With HSE06@PBE, we obtain for cubic perovskite CsHgF₃ (-1.2% biaxial strain parallel to (111)) a calculated smallest valence-to-conduction band gap at the same k-point of 4.987 eV.